Calculated properties

[r2SCAN] Y₂RhPtSi₄ (Amm2, #38): calculated VBM–CBM gap = 0.00 eV